Simulation summary

compound; space group; functional; remark; result
BSb3As4; Amm2; MACE-MPA-0 (machine-learned potential); doubtful: it relaxed to a cell whose proportions differ from the given one's by over 8%; "cell volume 390.1 Å³; number of atoms in the cell 16"
CsNa₂TaSe₄; I-42m; AM05; -; "unit cell volume 534.5 Å³; number of formula units Z 2"